First-principles data

At the r²SCAN level, NbWIr2 in Pmmm shows a unit-cell volume of 61.36 Å³ and a number of atoms in the cell of 4. According to rMS-RPBEl, TaZnGaGe in I-4m2 has a unit-cell volume (Z = 2) of 124.4 Å³.